With r²SCAN with HSE06 band edges, we obtain for La on Hg's site in Cu2HgSiSe4 (Pmn21) a (0/+1) defect level above the top of the valence band of 1.04 eV and a (0/+1) defect level below the bottom of the conduction band of 0.01 eV. Calculations on the lithium niobium oxide Li₆Nb₂O₇ (C2/c) with DFT-HSE06 yield a calculated band gap of 1.2 eV. With DFT-HSE06, we obtain for the strontium cerium molybdenum nitride SrCeMoN₄ (P2₁/m) a calculated band gap of 2.3 eV. Calculations on SiCl₃ (C2/m) with DFT-r2SCAN yield a Fröhlich polaron binding energy E_p (hole) of 127 meV and a binding energy E_b of the Frohlich electron polaron of 59 meV. With DFT-r2SCAN, we obtain for Sc₄GaSe₂S (P2/m) a magnitude of the S quadrupole coupling constant of 1.33 MHz and a highest NQR transition frequency for S of 0.679 MHz. With r²SCAN+rVV10, we obtain for monoclinic HfZrO₄(001) [ferroelectric hafnia (100)] grown on ZnAl₂S₄(100) a work of separation W_sep of 1.04 J m-2, a shortest interatomic distance across the interface of 1.83 angstrom and an interfacial dipole energy of -0.930 eV. With MACE-MPA-0 (machine-learned potential), we obtain for the (110) surface of Sc₃Rh₂Al intermetallic (P4/mmm) (9.1 Å thin film) a γ_surf of 1.3 J m-2. Calculations on the rubidium silver yttrium chloride RbAgYCl₅ (C2/c) with r²SCAN+rVV10 shifted to the HSE06 gap yield an index of refraction at 589 nm along a principal axis tilted 33° from a of 1.72, a n (λ = 589 nm, E at 50° to c) of 1.75 and an index of refraction along b at a wavelength of 589 nm of 1.76. With r²SCAN with spin–orbit coupling, we obtain for electrons in YPSe3S (P-1) a maximum power factor per unit relaxation time (PF/τ) at 300 K of 7.9 ×10¹⁰ W/(m K² s), a maximum power factor per unit relaxation time (PF/τ) at 600 K of 18 ×10¹⁰ W/(m K² s) and a maximum power factor per unit relaxation time (PF/τ) at 900 K of 28 ×10¹⁰ W/(m K² s). With DFT-PBEsol, we obtain for the potassium strontium rhodium hydride KSrRhH₆ (F4̄3m) (biaxially strained by +1% in the (110) plane) an ε_s of 9. Calculations on ZrAu₂Zn₆ intermetallic (C2/m) with DFT-r2SCAN yield a ħω_p of 4.44 eV, a Fermi-surface rms average of v_F of 6.17 ×10⁵ m/s, a ρ_0λ product of 17.0 ×10⁻¹⁶ Ω m², a min. plasma freq. of 3.50 eV, a max. plasma freq. of 5.12 eV and a product of resistivity and electron mean free path along the most favourable axis of 13.1 ×10⁻¹⁶ Ω m². With DFT-r2SCAN, we obtain for TiZn₁₂ intermetallic (I4/mmm) a principal component of the electric field gradient at the titanium site of -1.68 ×10²¹ V/m², an asymmetry parameter of the electric field gradient at Ti of 0.00, a magnitude of the Ti quadrupole coupling constant of 10.0 MHz and a highest NQR transition frequency for Ti of 2.15 MHz. With DFT-HSE06, we obtain for a S–C defect pair (S(Si)–Cᵢ) in Si-I (remark: S_Si–C_i(0) can rearrange into a lower defect; S_Si–C_i(0) has rearranged away from the named sites; S_Si–C_i can rearrange into a lower defect) a (0/+1) defect level above the top of the valence band of 0.16 eV and a (0/+1) defect level below the bottom of the conduction band of 0.98 eV. Calculations on Rb₂PbSe₂O₈ (R3̄m) with OFR2 yield a hole conductivity effective mass (directional harmonic mean) of 2.898 m0. With DFT-HSE06, we obtain for Sr₂TeSe₂ (I4/mmm) a m_e* of 0.31 m0. With DFT-r2SCAN, we obtain for the niobium rhodium arsenide NbRhAs (Pnma) an average Bader volume of Nb of 14.3 Å³, an average Bader volume of Rh of 16.1 Å³ and an average Bader volume of As of 15.8 Å³. Calculations on La₃CBi (Pm3̄m) with r²SCAN+rVV10 yield a stiffness coefficient c11 of 137 GPa, a stiffness coefficient c12 of 31.6 GPa and a stiffness coefficient c44 of 35.1 GPa. With DFT-HSE06, we obtain for the (101) surface of FeAs2 (Pnnm) (ending in As over Fe, from the bulk band edges) a surface ionization potential (IP) of 5.1 eV. With r²SCAN+rVV10, we obtain for RuO4 (P-43n) an avg. Bader charge (Ru) of 2.45 e and an avg. Bader charge (O) of -0.61 e. Calculations on FeTeS (Pmn2₁) with r²SCAN shifted to the HSE06 gap yield a calculated excess of the optical onset over the energy gap of 0.21 eV, an E_onset (direct absorption, α = 10/μm) of 1.91 eV, a direct contribution to the absorption coefficient at 589 nm of 26 per μm and a maximum theoretical PV efficiency for a 0.5-micrometer-thick absorber (direct absorption only) of 25.9 %. Calculations on Pb2CuUS5 (Cmc21) with DFT-HSE06 yield a calculated band gap of 1.3 eV. With N12, we obtain for the (0001) surface of calcium tungsten nitride Ca₃WN₃ (P6₃/m) (7.5 Å thin film) (remark: doubtful: it includes the strain energy of another functional's geometry) a γ_surf of 0.6 J m-2. Calculations on chalcopyrite AgGaS₂ (biaxially strained by -3% in the (110) plane) with DFT-r2SCAN yield a strain energy of 12.70 meV per atom and a mean in-plane stress σ_∥ (positive = tensile) of -3.124 GPa. Calculations on Ga-site Zn (Zn(Ga)) in Zr₅Co₂Ga intermetallic (I4/mcm) (site fraction 1/4) with DFT-r2SCAN yield a near-Fermi-level density of states (DOS, window half-width ≈ 0.4 eV) of 1.015 states/eV per atom. Calculations on a neutral Ru antisite on the W site (Ru(W)) in ruthenium tungsten oxide RuWO₅ (Pmma) (28-site supercell) with DFT-r2SCAN yield a near-Fermi-level density of states (DOS, window half-width ≈ 0.4 eV) of 0.365 states/eV per atom. Calculations on Cd2HgS2Te (I-4m2) with DFT-r2SCAN yield a calculated band gap of 0.6 eV. Calculations on RbHoS₂(101̄4) grown on HfPdSn(110) with r²SCAN+rVV10 yield a work of separation W_sep of 1.07 J m-2, a shortest interatomic distance across the interface of 2.45 angstrom and an interfacial dipole energy of -1.74 eV. Calculations on ordered BeSn₀.₅Si₀.₅P₂ (I4̄) with G0W0 from r²SCAN (with r²SCAN's spin-orbit coupling added) yield a calculated spin-orbit-corrected G0W0 minimum direct gap of 2.08 eV and a calculated minimum direct gap minus fundamental gap from G0W0 with spin-orbit coupling of 0.22 eV. With r²SCAN+rVV10, we obtain for ZnV₂O₆(001) grown on ScTaO₄(010) a work of separation W_sep of 0.943 J m-2, a shortest interatomic distance across the interface of 2.03 angstrom and an interfacial dipole energy of 0.683 eV. Calculations on the barium titanium tin oxide Ba₃TiSn₂O₉ (P3̄m1) (300 K) with DFT-r2SCAN yield a median mean free path of heat carriers of 49 nm, a κ-weighted median phonon speed of 3.3 km/s and a thermal-conductivity-weighted median phonon lifetime of 15 ps. With DFT-r2SCAN, we obtain for MgCuAu₃ intermetallic (C2/c) a 400–700 nm absorption cross section per volume of a sphere in water in the small-particle limit of 26 μm²/μm³ and a 700–1350 nm absorption cross section per volume of a sphere in water in the small-particle limit of 1.7 μm²/μm³. Calculations on NbCo₄Al intermetallic (F4̄3m) (-1.5% uniaxial deformation along [001]) with DFT-r2SCAN yield a lowest zone-centre optic mode frequency (negative when imaginary) of 22.58 1/cm.